First-principles data

orthorhombic Mo-Pt compound MoPt (Amm2, no. 38); r2SCAN; ΔEf: -0.27 eV/atom
tetragonal cobalt(II) selenide; r²SCAN+rVV10; ΔEf: -0.19 eV/atom [expt.: CoSe (P63/mmc): formation enthalpy -14.6 kcal/mol (298 K)]
Fe6InSi (P-6m2); WC (remark: doubtful: it includes the strain energy of another functional's geometry); ΔEf: -0.03 eV/atom
CdAsP (R3m); PET-OMAD-S (machine-learned potential); ΔEf: 0.15 eV/atom
Heusler Ru2HfSn; revPBE+D3; ΔEf: -0.67 eV/atom
KRbLaYS4 (P2/m); MACE-MPA-0 (machine-learned potential); ΔEf: -1.89 eV/atom
monoclinic In3Ge2 (indium germanide) (P21/m, no. 11); r2SCAN; ΔEf: 0.02 eV/atom
rhombohedral NaLi2RhF6 (sodium lithium rhodium fluoride) (R3, no. 146); r2SCAN; ΔEf: -2.61 eV/atom